Ag2AuBi [Cmcm, orthorhombic] by r²SCAN => density of states at the Fermi energy including spin-orbit interaction 0.26 per eV per atom
CuAgZn6 [Pmm2, orthorhombic] by r²SCAN => average Cu Bader charge -0.19 e, average Ag Bader charge -0.39 e, average Zn Bader charge 0.10 e
K2AgBi [Cmcm, orthorhombic] by r2SCAN+rVV10 => vibrational contribution to the free energy at 50 K 14 meV/atom, vibrational contribution to the free energy at 100 K 4 meV/atom, vibrational contribution to the free energy at 200 K -31 meV/atom, vibrational contribution to the free energy at 298 K -77 meV/atom, vibrational contribution to the free energy at 600 K -265 meV/atom, vibrational contribution to the free energy at 1000 K -574 meV/atom
Ni3Sb2 [Ibam, orthorhombic], under biaxial strain of +2% in the (001) plane by PBEsol => cell volume per atom 16 Å^3/atom
BL NaSnPO3F(OH) by r2SCAN+rVV10 (remark: this method failed a lab check: normal stiffness) => interlayer normal stiffness 84.2 GPa/nm
CoNiAl [P3m1, trigonal] by PET-OMat-S (machine-learned potential) (remark: without LO-TO splitting) => ω_max(Γ) 373 1/cm
K2Mg(NH2)4 [P21/c], holes by HSE06 + spin-orbit coupling (remark: The holes are so heavy that they may hop rather than move in bands, which the calculation assumes) => absolute Seebeck coefficient S(T = 900 K) at doping level N = 1e+18 cm⁻³ 813 μV K⁻¹, absolute Seebeck coefficient S(T = 900 K) at doping level N = 1e+19 cm⁻³ 614 μV K⁻¹, absolute Seebeck coefficient S(T = 900 K) at doping level N = 1e+20 cm⁻³ 416 μV K⁻¹, absolute Seebeck coefficient S(T = 900 K) at doping level N = 1e+21 cm⁻³ 213 μV K⁻¹
In4P2BiSb [P-4m2, tetragonal] by PBEsol => lowest Γ-point phonon frequency excluding acoustic modes (imaginary reported as negative) 26.06 1/cm
Sr2Tc2Si2C [C2/m, monoclinic] by r²SCAN => strontium electric field gradient (Vzz) -1.52 ×10²¹ V/m², Sr-site field-gradient asymmetry parameter 0.58, Sr quadrupolar coupling magnitude 11.2 MHz, max. NQR freq. (Sr) 1.82 MHz, technetium electric field gradient (Vzz) 5.18 ×10²¹ V/m², Tc-site field-gradient asymmetry parameter 0.92
CsKH2Br4 [I422, tetragonal] by r2SCAN+SOC => mh* (harmonic average over directions) 1.070 m_0
NpFe4Al8 [I4/mmm, tetragonal], 237Np nuclear gamma resonance (NGR) spectrum by r²SCAN => Np Mössbauer shift δ (w.r.t. NpAl2) 4 mm/s
C6H2PO2F5 [P21, monoclinic], S_F defect, 2a site at x = 0.22, y = 0.74, z = 0.64, growth conditions giving the lowest defect formation energy by r2SCAN+rVV10 with HSE06 band edges => defect formation energy at mid-gap 0.29 eV
CdBeS2 [Pna21], at 600 K by r²SCAN => median phonon MFP for thermal transport 94 nm, thermal-conductivity-weighted median phonon group velocity 2.6 km s⁻¹, median lifetime of heat-carrying phonons 26 ps
CaLaAgTe3 [P21/m, monoclinic], v_Ag defect by HSE06 => charge-state transition level (0/−) referenced to the VBM 0.03 eV, charge-state transition level (0/−) under the CBM 1.22 eV
NaSO2 [P2/c] by HSE06 => calculated smallest direct band-gap energy Eg,dir 3.46 eV, bandgap calculated with spin–orbit coupling (SOC) 3.46 eV
Ruddlesden-Popper SrLa2Al2O7 [I4/mmm, tetragonal], N_O defect, at (0, 0, 0.3) on a 4e lattice site by r2SCAN with HSE06 band edges (remark: further charges may be stable) => unpaired electron number in the q = +3 state 2, unpaired electron number in the q = 0 state 1, unpaired electron number in the q = -1 state 0.00